Computed values

Task: estimate the r2SCAN result for La4Pt2Au (I4_1/amd, tetragonal).
Answer: interband contribution to ε2 at 3 eV 4.5 and interband contribution to ε2 at 5 eV 8.5

Q: What does r2SCAN give for Sr4Nb3O10 (I4/mmm, tetragonal)?
A: The interband contribution to ε2 at 0.5 eV is 16, the interband contribution to ε2 at 0.75 eV is 25, the interband contribution to ε2 at 1 eV is 5.1, the interband contribution to ε2 at 1.25 eV is 0.28, the interband contribution to ε2 at 1.5 eV is 0.18 and the interband contribution to ε2 at 2 eV is 0.09.

Task: estimate the r2SCAN result for YNiAl6 (P4/mmm).
Answer: interband contribution to ε2 at 3 eV 23 and interband contribution to ε2 at 5 eV 6.2

Task: estimate the r²SCAN+rVV10 result for Fr2TlAuCl6 (Fm-3m, cubic).
Answer: interband contribution to ε2 at 3 eV 0.33 and interband contribution to ε2 at 5 eV 1.1